Within r2SCAN meta-GGA, N₂H₉InP₂O₈ in Fdd2, No. 43 is found to have a nearest neighbours (N–H) of 1.03 Å, a nearest neighbours (H–O) of 1.20 Å, a nearest neighbours (P–O) of 1.52 Å and a nearest neighbours (In–O) of 2.11 Å.
Rb₄BeP₂ in R3̄m, No. 166 was studied in r2SCAN meta-GGA, where its calculated smallest direct gap equals 1.451 eV.
Within r2SCAN meta-GGA, CaMg2Se3 in Immm (remark: without LO-TO splitting) is found to have a highest zone-center phonon frequency of 245 cm⁻¹.
Nb3Mo3Al2 in R32 was studied in r2SCAN meta-GGA, where its unscreened plasma energy of free electrons equals 2.94 eV, its lowest plasmon equals 20.28 eV, its sunlight absorbed by an opaque piece equals 38 %, its daylight through a 10 nm film equals 17 %, its width of hyperbolic range equals 0.00 eV and its mean interband ε2 from 800 to 2500 nm equals 57.
Within r2SCAN meta-GGA, AcMnOsGe₂ in I4̄m2, No. 119 is found to have a sizes of spin moments (with spin-orbit coupling, Mn) of 3.35 μB, a sizes of spin moments (with spin-orbit coupling, Os) of 0.16 μB and a net spin moment (with spin-orbit coupling) of 2.84 μB per formula unit.
SrAu₂BiSb in P2₁/m, No. 11 was studied in r²SCAN+rVV10, where its elastic constant (C46) equals -6.1 GPa.
Within r2SCAN meta-GGA, HfOS in P2₁3, No. 198 is found to have a volume of 15.3 Å³ per atom.
The v_C–Ga_Si pair in 4H-SiC in P6₃mc, No. 186 was studied in HSE06 hybrid DFT, where its binding energy (positive if they attract) (Fermi level at the valence band's top) equals 1.69 eV, its binding energy (positive if they attract) (Fermi level at mid-gap) equals 1.91 eV, its binding energy (positive if they attract) (Fermi level at the conduction band's bottom) equals -0.04 eV and its binding energy (positive if they attract) (between neutral defects) equals 3.02 eV.
La₂₁Mn₈C₁₂Sb₇ in Fm3̄m, No. 225 was studied in r2SCAN meta-GGA, where its formation energy equals -0.70 eV per atom.
Electrons in Rb2CdO2 in Pbcn was studied in r²SCAN+SOC, where its Seebeck coefficient at 600 K (doping 1e+18 per cm³) equals -461 μV/K, its Seebeck coefficient at 600 K (doping 1e+19 per cm³) equals -267 μV/K and its Seebeck coefficient at 600 K (doping 1e+20 per cm³) equals -104 μV/K.
Ba₂ScZrO₆ in Fm3̄m, No. 225 was studied in HSE06 hybrid DFT, where its calculated gap of one spin equals 5.76 eV.
Sc₂MnGe₂ in P4/mbm, No. 127 was studied in r2SCAN meta-GGA, where its shear modulus equals 69.7 GPa, its Young's modulus equals 166 GPa, its Poisson ratio equals 0.19, its density equals 5.30 g/cm³, its hydrostatic bulk modulus equals 88.3 GPa and its universal anisotropy index equals 0.33.
Sc₃As₂P in P3̄m1, No. 164 was studied in r2SCAN meta-GGA, where its mean interband ε2 from 800 to 2500 nm equals 8.0.
Ce3Pt3Bi4 in I-43d was studied in HSE06 hybrid DFT, where its sizes of the largest moments within atomic spheres (Ce) equals 0.99 μB.
a bcc Cr(110)/cubic ZnTe(110) junction was studied in r²SCAN+rVV10 (remark: this method failed a lab check: work of separation), where its work of separation equals 1.85 J/m².
Within r²SCAN+rVV10 with HSE06 band edges, a tetragonal Ta₂Ni(101)/trigonal Mg₃Nb₆O₁₁(101̄0) Schottky contact (remark: this method failed a lab check: a barrier's change between two metals on one substrate) is found to have an electron barrier of 0.57 eV and a hole barrier of 0.61 eV.
Within r2SCAN meta-GGA, BaSr2Pt2 in P4/mbm is found to have a field gradient Vzz (Ba) of 11.1 ×10²¹ V/m², a field gradient's asymmetry (Ba) of 0.00, a quadrupole coupling size (Ba) of 63.5 MHz, a highest NQR line (Ba) of 31.7 MHz, a field gradient Vzz (Sr) of 7.70 ×10²¹ V/m² and a field gradient's asymmetry (Sr) of 0.02.
Ibam SiS2(010) on P4mm BaTiO3(100) was studied in r²SCAN+rVV10 with HSE06 band edges, where its valence offset (film less substrate) equals -0.516 eV and its conduction offset (film less substrate) equals 0.0762 eV.
CsGaBr₄ in Pnma, No. 62 was studied in r2SCAN meta-GGA, where its electronic permittivity by r2SCAN equals 2.78.
CaNb₄O₁₁ in P6₃22, No. 182 was studied in HSE06 hybrid DFT, where its calculated least direct gap equals 4.32 eV.
AsSeCl in P3m1, No. 156 (+1.5% (0001) biaxial strain) was studied in DFT-LDA, where its energy relative to the unstrained cell equals 3.215 meV/atom and its mean in-plane stress, positive in tension equals 1.541 GPa.
ZrSi2O6 in C2/m was studied in r2SCAN meta-GGA, where its mean distance from the Si site to its first shell of neighbours equals 1.764 Å.
Within DFT-LDA, MnCr in Pm-3m (1 + 1 superlattice) is found to have a calculated band gap of 0.00 eV.
Free carriers (electrons) in CaTi₂O₅ in Pbam, No. 55 was studied in HSE06+SOC, where its Seebeck coefficient at 900 K (doping 1e+18 per cm³) equals -774 μV/K, its Seebeck coefficient at 900 K (doping 1e+19 per cm³) equals -576 μV/K, its Seebeck coefficient at 900 K (doping 1e+20 per cm³) equals -378 μV/K and its Seebeck coefficient at 900 K (doping 1e+21 per cm³) equals -178 μV/K.
Within r²SCAN+SOC, Cu₂In₂Se₃S in C2, No. 5 (remark: The undoped crystal's own electrons and holes change the coefficient by 10 μV/K or more up to 10¹⁸ per cm³ at 300 K, up to 10¹⁹ at 600 K and up to 10²⁰ at 900 K, and the second set's often at heavier doping and lower temperature too. Those values, of which some even have their sign reversed, hang on the gap, and on giving electrons and holes the same relaxation time. r2SCAN usually makes a gap too narrow. HSE06 gives these bands a gap of 0.85 eV) is found to have a undoped conductivity over relaxation time (300 K) of 0.10 ×10¹⁸ per Ω m s, a undoped conductivity over relaxation time (600 K) of 0.83 ×10¹⁸ per Ω m s and a undoped conductivity over relaxation time (900 K) of 2.1 ×10¹⁸ per Ω m s.
Within HSE06 hybrid DFT, VInO₂ in R3̄m, No. 166 is found to have a net magnetic moment of 0.50 μB per atom.
Hf₃Ti₃In₂ in Pmmm, No. 47 was studied in r2SCAN meta-GGA, where its volume equals 20.0 Å³ per atom.
CoCu₃Al₂ in Cmmm, No. 65 was studied in SevenNet-0 (machine-learned potential), where its lowest optical phonon at the zone centre (negative if imaginary) equals 105.4 cm⁻¹.
Within r2SCAN meta-GGA, Sr2SnGe in Amm2 is found to have an elastic constant (C44) of 22.1 GPa, an elastic constant (C55) of 24.4 GPa and an elastic constant (C66) of 38.3 GPa.
Within HSE06 hybrid DFT, SrSAt in C2/m, No. 12 is found to have a calculated least direct gap of 3.54 eV, a calculated band gap with spin-orbit coupling of 2.78 eV and a calculated least direct gap with spin-orbit coupling of 2.81 eV.
RbMg₄As₂P in P4/mmm, No. 123 was studied in r²SCAN+rVV10 shifted to the HSE06 gap, where its calculated onset above band gap equals 0.35 eV, its onset of direct absorption at 10 per μm equals 3.14 eV, its direct absorption at 589 nm equals 0.60 per μm and its efficiency of an ideal solar cell 0.5 μm thick by direct absorption equals 15.4 %.
Within DFT (PBEsol), Ta₂Nb₂MoP₅ in P6̄m2, No. 187 (P6̄m2 configuration, 20% heteroatomic pairs) is found to have a volume of 15.3 Å³ per atom.